Calculated properties

Crystal, Case, Method, Remark, Result
amorphous HfO2, boron substitutional on hafnium, HSE06, this method failed its lab check; a learned potential made the glass; the carrier often lies away from the defect, "σ[ε(0/-1)] over sites, level referenced to the VBM 0.21 eV"
amorphous Ta2O5, zinc interstitial defect, HSE06, this method failed its lab check; a learned potential made the glass; the carrier often lies away from the defect, "σ[ε(+2/+1)] over sites, level referenced to the VBM 0.21 eV; σ[ε(+1/0)] over sites, level referenced to the VBM 0.40 eV"